First-principles data

According to r²SCAN, SnF4 (space group I41/amd) has an electron band mass of 0.48 m_0.
At the r2SCAN+rVV10 level, K(O2)F2 (space group No. 12) shows an electron band mass of 10.00 m_0.
At the r2SCAN+U level, Cs2NiIrO6 (space group P-3m1) shows an electron band mass of 16.00 m_0.
At the r²SCAN level, SrGeSSe (space group No. 123) shows an electron band mass of 0.18 m_0.
According to r2SCAN+rVV10, Ga7AlSb8 (space group No. 216) has an electron band mass of 0.05 m_0.
At the PBEsol level, AcLuO2Se (space group No. 12) shows an electron band mass of 0.41 m_0.
At the r²SCAN level, LiCuPdO4 (space group No. 74) shows an electron band mass of 5.80 m_0.
At the r²SCAN level, Pr6N3S4Br (space group No. 62) shows an electron band mass of 2.00 m_0.